{"compound": "Mg3RhAg2In3", "space_group": "P-62m", "method": "r²SCAN", "V_zz at the Mg nucleus [×10²¹ V/m²]": 0.45, "EFG asymmetry parameter η at the Mg site": 0.55, "magnitude of C_Q(Mg) [MHz]": 2.19, "highest NQR transition frequency for Mg [MHz]": 0.624, "V_zz at the Rh nucleus [×10²¹ V/m²]": 4.52, "EFG asymmetry parameter η at the Rh site": 0.00}
{"compound": "orthorhombic Ta3Mo", "space_group": "Pmma", "method": "r²SCAN", "V_zz at the Mo nucleus [×10²¹ V/m²]": 0.55, "EFG asymmetry parameter η at the Mo site": 0.65, "magnitude of C_Q(Mo) [MHz]": 0.293, "highest NQR transition frequency for Mo [MHz]": 0.082}
{"compound": "RhZnSn", "space_group": "P4/nmm", "method": "r²SCAN", "V_zz at the Sn nucleus [×10²¹ V/m²]": 0.80, "EFG asymmetry parameter η at the Sn site": 0.00}
{"compound": "hexagonal Y3Rh9Zn3Si2", "space_group": "P-62m", "method": "r²SCAN", "V_zz at the Y nucleus [×10²¹ V/m²]": 4.76, "EFG asymmetry parameter η at the Y site": 0.36, "V_zz at the Zn nucleus [×10²¹ V/m²]": -1.14, "EFG asymmetry parameter η at the Zn site": 0.57, "magnitude of C_Q(Zn) [MHz]": 3.37, "highest NQR transition frequency for Zn [MHz]": 0.958}
{"compound": "tetragonal Cu2NiGe", "space_group": "I4/mmm", "method": "r²SCAN", "V_zz at the Cu nucleus [×10²¹ V/m²]": 0.84, "EFG asymmetry parameter η at the Cu site": 0.00, "magnitude of C_Q(Cu) [MHz]": 4.45, "highest NQR transition frequency for Cu [MHz]": 2.23, "V_zz at the Ni nucleus [×10²¹ V/m²]": -6.93, "EFG asymmetry parameter η at the Ni site": 0.00}
{"compound": "orthorhombic Y2AlSi3", "space_group": "Fmmm", "method": "r²SCAN", "V_zz at the Al nucleus [×10²¹ V/m²]": -0.22, "EFG asymmetry parameter η at the Al site": 0.86, "magnitude of C_Q(Al) [MHz]": 0.765, "highest NQR transition frequency for Al [MHz]": 0.207}
{"compound": "tetragonal Au9Zn4", "space_group": "I4/m", "method": "r²SCAN", "V_zz at the Zn nucleus [×10²¹ V/m²]": -2.07, "EFG asymmetry parameter η at the Zn site": 0.93, "magnitude of C_Q(Zn) [MHz]": 6.12, "highest NQR transition frequency for Zn [MHz]": 1.64}
{"compound": "La2Y3Sn4", "space_group": "P21/c", "method": "r²SCAN", "V_zz at the La nucleus [×10²¹ V/m²]": -2.91, "EFG asymmetry parameter η at the La site": 0.78, "magnitude of C_Q(La) [MHz]": 14.5, "highest NQR transition frequency for La [MHz]": 2.90}
{"compound": "Mg3ZrIn4", "space_group": "I4/mmm", "method": "r²SCAN", "V_zz at the Zr nucleus [×10²¹ V/m²]": -0.52, "EFG asymmetry parameter η at the Zr site": 0.00, "magnitude of C_Q(Zr) [MHz]": 2.20, "highest NQR transition frequency for Zr [MHz]": 0.661, "V_zz at the In nucleus [×10²¹ V/m²]": -9.27, "EFG asymmetry parameter η at the In site": 0.91}
{"compound": "orthorhombic Er2NiSn6", "space_group": "Cmmm", "method": "r²SCAN", "V_zz at the Ni nucleus [×10²¹ V/m²]": -2.31, "EFG asymmetry parameter η at the Ni site": 0.03, "magnitude of C_Q(Ni) [MHz]": 9.04, "highest NQR transition frequency for Ni [MHz]": 4.52}
{"compound": "tetragonal Mg4NiZn", "space_group": "I4/mcm", "method": "r²SCAN", "V_zz at the Mg nucleus [×10²¹ V/m²]": 1.71, "EFG asymmetry parameter η at the Mg site": 0.82, "magnitude of C_Q(Mg) [MHz]": 8.21, "highest NQR transition frequency for Mg [MHz]": 2.24, "V_zz at the Zn nucleus [×10²¹ V/m²]": -4.97, "EFG asymmetry parameter η at the Zn site": 0.00}
{"compound": "trigonal Sr3Fe2ScO9", "space_group": "P-3m1", "method": "r2SCAN+U", "V_zz at the Fe nucleus [×10²¹ V/m²]": 0.58, "EFG asymmetry parameter η at the Fe site": 0.00, "V_zz at the Sc nucleus [×10²¹ V/m²]": -0.46, "EFG asymmetry parameter η at the Sc site": 0.00, "magnitude of C_Q(Sc) [MHz]": 2.46, "highest NQR transition frequency for Sc [MHz]": 0.527}
{"compound": "Rb4NaF6", "space_group": "R-3c", "method": "r²SCAN", "V_zz at the Na nucleus [×10²¹ V/m²]": -0.06, "EFG asymmetry parameter η at the Na site": 0.00, "magnitude of C_Q(Na) [MHz]": 0.150, "highest NQR transition frequency for Na [MHz]": 0.075, "V_zz at the F nucleus [×10²¹ V/m²]": 7.12, "EFG asymmetry parameter η at the F site": 0.08}
{"compound": "monoclinic Sr13Al6Si8O", "space_group": "C2/m", "method": "r²SCAN", "V_zz at the O nucleus [×10²¹ V/m²]": 4.27, "EFG asymmetry parameter η at the O site": 0.73, "magnitude of C_Q(O) [MHz]": 2.64, "highest NQR transition frequency for O [MHz]": 0.732}
{"compound": "BaPbBr2F2", "space_group": "P4mm", "method": "r²SCAN", "V_zz at the F nucleus [×10²¹ V/m²]": 3.14, "EFG asymmetry parameter η at the F site": 0.58}
{"compound": "tetragonal TlOsO4", "space_group": "I4_1/a", "method": "r²SCAN", "V_zz at the Tl nucleus [×10²¹ V/m²]": 1.88, "EFG asymmetry parameter η at the Tl site": 0.00, "V_zz at the O nucleus [×10²¹ V/m²]": 6.85, "EFG asymmetry parameter η at the O site": 0.80, "magnitude of C_Q(O) [MHz]": 4.24, "highest NQR transition frequency for O [MHz]": 1.16}
{"compound": "tetragonal BiZrGe2O8", "space_group": "I-4m2", "method": "r²SCAN", "V_zz at the Bi nucleus [×10²¹ V/m²]": 10.5, "EFG asymmetry parameter η at the Bi site": 0.00, "magnitude of C_Q(Bi) [MHz]": 107, "highest NQR transition frequency for Bi [MHz]": 17.8, "V_zz at the Zr nucleus [×10²¹ V/m²]": 2.69, "EFG asymmetry parameter η at the Zr site": 0.00}
{"compound": "orthorhombic Sn3SeS2", "space_group": "Immm", "method": "r2SCAN+rVV10", "V_zz at the Se nucleus [×10²¹ V/m²]": -2.27, "V_zz at the S nucleus [×10²¹ V/m²]": 0.49, "magnitude of C_Q(S) [MHz]": 0.819, "highest NQR transition frequency for S [MHz]": 0.410}
{"compound": "orthorhombic Ba2CuAg", "space_group": "Amm2", "method": "r²SCAN", "V_zz at the Cu nucleus [×10²¹ V/m²]": 3.04, "EFG asymmetry parameter η at the Cu site": 0.76, "magnitude of C_Q(Cu) [MHz]": 16.2, "highest NQR transition frequency for Cu [MHz]": 8.84, "V_zz at the Ag nucleus [×10²¹ V/m²]": 6.75, "EFG asymmetry parameter η at the Ag site": 0.72}
{"compound": "cubic SrAu4In", "space_group": "F-43m", "method": "r²SCAN", "V_zz at the Sr nucleus [×10²¹ V/m²]": 0.00, "V_zz at the In nucleus [×10²¹ V/m²]": 0.00}
{"compound": "rhombohedral CaLaNiSi", "space_group": "R3m", "method": "r2SCAN+rVV10", "V_zz at the Ca nucleus [×10²¹ V/m²]": -0.63, "EFG asymmetry parameter η at the Ca site": 0.00, "magnitude of C_Q(Ca) [MHz]": 0.620, "highest NQR transition frequency for Ca [MHz]": 0.133, "V_zz at the La nucleus [×10²¹ V/m²]": -6.41, "EFG asymmetry parameter η at the La site": 0.00}
{"compound": "monoclinic Ti6CN3", "space_group": "P2_1/m", "method": "r²SCAN", "V_zz at the C nucleus [×10²¹ V/m²]": 1.31, "EFG asymmetry parameter η at the C site": 0.94}
{"compound": "tetragonal MnCoIr6", "space_group": "P4/mmm", "method": "r²SCAN", "V_zz at the Mn nucleus [×10²¹ V/m²]": -0.51, "EFG asymmetry parameter η at the Mn site": 0.00, "magnitude of C_Q(Mn) [MHz]": 4.07, "highest NQR transition frequency for Mn [MHz]": 1.22, "EFG asymmetry parameter η at the Co site": 0.00}
{"compound": "monoclinic Ba6Bi2SbAt3", "space_group": "C2/m", "method": "r2SCAN+rVV10", "V_zz at the Bi nucleus [×10²¹ V/m²]": 11.1, "EFG asymmetry parameter η at the Bi site": 0.00, "magnitude of C_Q(Bi) [MHz]": 113, "highest NQR transition frequency for Bi [MHz]": 18.8, "V_zz at the Sb nucleus [×10²¹ V/m²]": 4.77, "EFG asymmetry parameter η at the Sb site": 0.01}
{"compound": "C14H13NO2", "space_group": "P-1", "method": "r2SCAN+rVV10", "V_zz at the N nucleus [×10²¹ V/m²]": -8.41, "EFG asymmetry parameter η at the N site": 0.41, "magnitude of C_Q(N) [MHz]": 4.16, "highest NQR transition frequency for N [MHz]": 3.54}
{"compound": "orthorhombic Au2BiSb", "space_group": "Pmmn", "method": "r2SCAN+rVV10", "V_zz at the Bi nucleus [×10²¹ V/m²]": 6.54, "EFG asymmetry parameter η at the Bi site": 0.46, "magnitude of C_Q(Bi) [MHz]": 66.8, "highest NQR transition frequency for Bi [MHz]": 10.9, "V_zz at the Sb nucleus [×10²¹ V/m²]": -3.21, "EFG asymmetry parameter η at the Sb site": 0.03}
{"compound": "Ca2Cu15Al2", "space_group": "R-3m", "method": "r²SCAN", "V_zz at the Ca nucleus [×10²¹ V/m²]": 0.48, "EFG asymmetry parameter η at the Ca site": 0.00, "magnitude of C_Q(Ca) [MHz]": 0.476, "highest NQR transition frequency for Ca [MHz]": 0.102, "V_zz at the Al nucleus [×10²¹ V/m²]": -0.59, "EFG asymmetry parameter η at the Al site": 0.00}
{"compound": "cubic Pa3As4", "space_group": "I-43d", "method": "r²SCAN", "V_zz at the As nucleus [×10²¹ V/m²]": -1.65, "EFG asymmetry parameter η at the As site": 0.00, "magnitude of C_Q(As) [MHz]": 12.4, "highest NQR transition frequency for As [MHz]": 6.19}
{"compound": "rhombohedral BaIrPd2In4", "space_group": "R-3m", "method": "r²SCAN", "V_zz at the Ba nucleus [×10²¹ V/m²]": 1.45, "EFG asymmetry parameter η at the Ba site": 0.00, "magnitude of C_Q(Ba) [MHz]": 8.28, "highest NQR transition frequency for Ba [MHz]": 4.14, "V_zz at the Pd nucleus [×10²¹ V/m²]": -1.32, "EFG asymmetry parameter η at the Pd site": 0.00}
{"compound": "hexagonal La3AlTiSe7", "space_group": "P6_3", "method": "r2SCAN+rVV10", "V_zz at the La nucleus [×10²¹ V/m²]": -9.80, "EFG asymmetry parameter η at the La site": 0.28, "magnitude of C_Q(La) [MHz]": 48.8, "highest NQR transition frequency for La [MHz]": 10.4, "V_zz at the Al nucleus [×10²¹ V/m²]": 0.21, "EFG asymmetry parameter η at the Al site": 0.27}
{"compound": "hexagonal LaCo4Ga", "space_group": "P-6m2", "method": "r²SCAN", "V_zz at the La nucleus [×10²¹ V/m²]": 11.0, "EFG asymmetry parameter η at the La site": 0.00, "magnitude of C_Q(La) [MHz]": 54.9, "highest NQR transition frequency for La [MHz]": 11.8, "V_zz at the Ga nucleus [×10²¹ V/m²]": -7.07, "EFG asymmetry parameter η at the Ga site": 0.00}
{"compound": "C13H11BrO2", "space_group": "P21", "method": "r2SCAN+rVV10", "V_zz at the Br nucleus [×10²¹ V/m²]": 72.7, "EFG asymmetry parameter η at the Br site": 0.07, "magnitude of C_Q(Br) [MHz]": 543, "highest NQR transition frequency for Br [MHz]": 272}